DFT results

Formula	Space group	Functional	Result
BaIrGe	P4/nmm	r²SCAN	unit cell volume (6 atoms) 177.0 Å³
Ga2Al2P3Sb	Cmm2	HISS	volume of the unit cell 353.6 Å³; number of atoms in the cell 16